With r²SCAN, we obtain for NaLiZnO2 (space group C2/m, No. 12) a unit cell volume of 229.5 Å³ and a number of atoms in the cell of 20. Calculations on rock-salt AgBr (space group Fm-3m) with optB88-vdW yield a unit cell volume of 195.3 Å³, a number of formula units Z of 4 and a volume per atom of 24.41 Å³. Calculations on NiAgAl2 (space group Fm-3m, No. 225) with r²SCAN yield a unit cell volume of 221.1 Å³ and a number of atoms in the cell of 16. With r²SCAN, we obtain for Cs2GaAlH4 (space group Pmc21, No. 26) a unit cell volume of 369.6 Å³, a number of atoms in the cell of 16 and a volume per atom of 23.10 Å³.